DFT results

Within r2SCAN with HSE06 band edges, C substituting for N in Cs(NH₃)NH₂ (space group Pnma, #62) (Wyckoff 4c, x = 0.49, y = 0.25, z = 0.74, at equilibrium with the competing phases the host would decompose into) is found to have a formation energy at the VBM for charge state +1 of 2.50 eV, a formation energy at the VBM for charge state 0 of 2.33 eV and a formation energy at the VBM for charge state -1 of 4.24 eV.
O vacancy in BaLu2O4 (space group Pnma) (site 4c at 0.07 0.25 0.57, in the growth that favours it most) was studied in r2SCAN with HSE06 band edges (remark: further charges may be stable), where its formation energy at the VBM for charge state +2 equals -5.68 eV, its formation energy at the VBM for charge state +1 equals -2.73 eV and its formation energy at the VBM for charge state 0 equals 1.32 eV.
Within r2SCAN with HSE06 band edges, interstitial H in MgNb2O6 (space group Pbcn) (in the growth that favours it most) is found to have a formation energy at the VBM for charge state +1 of -2.63 eV, a formation energy at the VBM for charge state 0 of 1.58 eV and a formation energy at the VBM for charge state -1 of 6.61 eV.
Within r2SCAN with HSE06 band edges, interstitial O in fluorite cerium(IV) oxide (at the chemical potential limit most favorable to the defect) (remark: further charges may be stable) is found to have a formation energy at the VBM for charge state +1 of 1.90 eV, a formation energy at the VBM for charge state 0 of 2.87 eV and a formation energy at the VBM for charge state -1 of 5.34 eV.
Within r2SCAN with HSE06 band edges, C substituting for P in Ca₅Al₂P₆ (space group Pbam, #55) (at (0.16, 0.81, 0), Wyckoff 4g, synthesis conditions most conducive to this defect) (remark: further charges may be stable) is found to have a formation energy at the VBM for charge state -1 of 3.46 eV.
Within r2SCAN+rVV10 with HSE06 band edges, Se substituting for S in platinum disulphide (space group R3̄m, #166) (at the chemical potential limit most favorable to the defect) is found to have a formation energy at the VBM for charge state 0 of 0.14 eV.
Tb substituting for K in K₄GeSe₄ (space group P4̄3n, #218) (24i, frac. coords. 0.09 0.35 0.87, growth conditions minimizing the defect's E_form) was studied in r2SCAN+rVV10 with HSE06 band edges, where its formation energy at the VBM for charge state +2 equals -0.64 eV, its formation energy at the VBM for charge state 0 equals 3.02 eV, its formation energy at the VBM for charge state -1 equals 5.69 eV and its formation energy at the VBM for charge state -2 equals 8.32 eV.
Within r2SCAN+rVV10 with HSE06 band edges, In substituting for Cd in wurtzite cadmium(II) telluride (at the chemical potential limit most favorable to the defect) (remark: further charges may be stable) is found to have a formation energy at the VBM for charge state +1 of -0.76 eV and a formation energy at the VBM for charge state -1 of 2.42 eV.
Li at an interstitial site in bismuth(III) iodide (space group P3̄1m, #162) (Δμ from equilibrium with the host's decomposition products) was studied in r2SCAN+rVV10 with HSE06 band edges (remark: further charges may be stable), where its formation energy at the VBM for charge state +1 equals -1.49 eV.
F substituting for O in BaAs₂O₆ (space group C2/c, #15) (8f (0.18, 0.38, 0.04), growth conditions giving the lowest defect formation energy) was studied in r2SCAN with HSE06 band edges, where its formation energy at the VBM for charge state +1 equals -1.93 eV, its formation energy at the VBM for charge state 0 equals 1.58 eV and its formation energy at the VBM for charge state -1 equals 4.26 eV.
Se substituting for S in pyrite-type ruthenium(IV) sulfide (at the chemical potential limit most favorable to the defect) was studied in r2SCAN with HSE06 band edges, where its formation energy at the VBM for charge state 0 equals 0.23 eV.
Within r2SCAN with HSE06 band edges, an O vacancy defect in Cd₂P₆O₁₇ (space group P2₁/c, #14) (2a site (0, 0, 0), most favorable growth conditions for the defect) (remark: further charges may be stable; By its imaginary polar vibration the perfect crystal would distort at 0 K, and these numbers are for the undistorted form) is found to have a formation energy at the VBM for charge state +2 of -4.59 eV and a formation energy at the VBM for charge state 0 of 0.91 eV.
Within r2SCAN with HSE06 band edges, antisite Ge on the Te sublattice in MgGeTeO₆ (space group P3̄1c, #163) (Δμ from equilibrium with the host's decomposition products) (remark: further charges may be stable) is found to have a formation energy at the VBM for charge state -1 of 5.21 eV and a formation energy at the VBM for charge state -2 of 7.96 eV.
An As vacancy defect in HgIn₄As₄Se (space group R3m, #160) (3a site (0, 0, 0.05), most favorable growth conditions for the defect) was studied in r2SCAN+rVV10 with HSE06 band edges (remark: further charges may be stable), where its formation energy at the VBM for charge state +3 equals 1.74 eV, its formation energy at the VBM for charge state +1 equals 1.50 eV and its formation energy at the VBM for charge state 0 equals 1.80 eV.
Within r2SCAN with HSE06 band edges, antisite N on the Si sublattice in BaSi₇N₁₀ (space group Pc, #7) (2a site (0.42, 0.03, 0.34), most favorable growth conditions for the defect) (remark: further charges may be stable) is found to have a formation energy at the VBM for charge state +1 of 6.87 eV, a formation energy at the VBM for charge state 0 of 8.44 eV, a formation energy at the VBM for charge state -1 of 9.77 eV, a formation energy at the VBM for charge state -2 of 13.08 eV and a formation energy at the VBM for charge state -3 of 16.85 eV.
Within r2SCAN+rVV10 with HSE06 band edges, Al on In's site in chalcopyrite InAlAs2 (space group I-42d) (in the growth that favours it most) is found to have a formation energy at the VBM for charge state 0 of 0.08 eV.
Antisite Sb on the Te sublattice in LaSb₃Te₆ (space group P2₁/m, #11) (Wyck. 2e, frac. coords 0.13 0.25 0.48, defect's lowest-energy growth limit) was studied in r2SCAN+rVV10 with HSE06 band edges, where its formation energy at the VBM for charge state 0 equals 0.66 eV and its formation energy at the VBM for charge state -1 equals 0.66 eV.
Within r2SCAN with HSE06 band edges, Cr substituting for Y in Y₄Si₂O₇S₃ (space group I4₁/amd, #141) (at (0.17, 0.42, 0.88), Wyckoff 16g, synthesis conditions most conducive to this defect) is found to have a formation energy at the VBM for charge state +1 of 1.57 eV, a formation energy at the VBM for charge state 0 of 2.23 eV, a formation energy at the VBM for charge state -1 of 4.08 eV and a formation energy at the VBM for charge state -2 of 7.51 eV.
S substituting for N in SrMg₂N₂ (space group P3̄m1, #164) (at the chemical potential limit most favorable to the defect) was studied in r2SCAN with HSE06 band edges, where its formation energy at the VBM for charge state +1 equals 0.31 eV and its formation energy at the VBM for charge state 0 equals 3.21 eV.
Mn substituting for Li in Li₈TaNb₇O₂₄ (space group R3, #146) (3a site (0, 0, 0.5), most favorable growth conditions for the defect) was studied in r2SCAN with HSE06 band edges (remark: further charges may be stable), where its formation energy at the VBM for charge state +6 equals -10.79 eV, its formation energy at the VBM for charge state +5 equals -10.74 eV, its formation energy at the VBM for charge state +4 equals -10.18 eV, its formation energy at the VBM for charge state +3 equals -9.62 eV, its formation energy at the VBM for charge state +2 equals -6.82 eV and its formation energy at the VBM for charge state +1 equals -3.85 eV.
Within r2SCAN with HSE06 band edges, Mo substituting for Zn in zinc monoselenide (at the chemical potential limit most favorable to the defect) is found to have a formation energy at the VBM for charge state +3 of 0.83 eV, a formation energy at the VBM for charge state +2 of 0.35 eV, a formation energy at the VBM for charge state +1 of 1.26 eV, a formation energy at the VBM for charge state 0 of 3.19 eV and a formation energy at the VBM for charge state -1 of 5.99 eV.
Antisite Na on the Ga sublattice in sodium metagallate (space group Pna2₁, #33) (at the chemical potential limit most favorable to the defect) was studied in r2SCAN with HSE06 band edges, where its formation energy at the VBM for charge state -1 equals 4.88 eV and its formation energy at the VBM for charge state -2 equals 8.32 eV.
Cl substituting for O in Na₂Sb₄O₇ (space group C2/c, #15) (8f (0.21, 0.32, 0.04), growth conditions giving the lowest defect formation energy) was studied in r2SCAN with HSE06 band edges (remark: further charges may be stable), where its formation energy at the VBM for charge state +1 equals -0.92 eV, its formation energy at the VBM for charge state 0 equals 2.12 eV and its formation energy at the VBM for charge state -1 equals 4.32 eV.
Within r2SCAN with HSE06 band edges, interstitial Si in clinopyroxene zinc metasilicate (at the chemical potential limit most favorable to the defect) (remark: further charges may be stable) is found to have a formation energy at the VBM for charge state +2 of -1.51 eV and a formation energy at the VBM for charge state 0 of 6.97 eV.